Computed values

Mg2Pb2S3Se (Pm), neutral Cu interstitial, 32-atom cell by DFT (r2SCAN) → maximum displacement of a host atom from its unrelaxed position 0.367 Å
UCo2Si2 (Fmmm), neutral H interstitial, 30-atom cell by DFT (PBEsol) → maximum displacement of a host atom from its unrelaxed position 0.071 Å
Nb5Pd2 (I4/mmm), H(i)^{0} defect, supercell of 35 atoms by DFT (r2SCAN) → maximum displacement of a host atom from its unrelaxed position 0.068 Å
Ca6YSe8 (Fm-3m), H(i)^{0} defect, supercell of 30 atoms by DFT (r2SCAN) → maximum displacement of a host atom from its unrelaxed position 0.213 Å